crystal  symmetry  functional  intensity reflection coefficient at 450 nm [%]  intensity reflection coefficient at 550 nm [%]  intensity reflection coefficient at 633 nm [%]  intensity reflection coefficient at 650 nm [%]
La5PtTe4  I4/mmm  r2SCAN+rVV10  25  19  20  20
sodium thallide (NaTl)  P63/mmc  DFT-r2SCAN  61  69  67  66
Nb4Rh5Zn  P4/mmm  DFT-r2SCAN  59  63  62  62
ZrGa  I41/amd  DFT-r2SCAN  44  43  44  46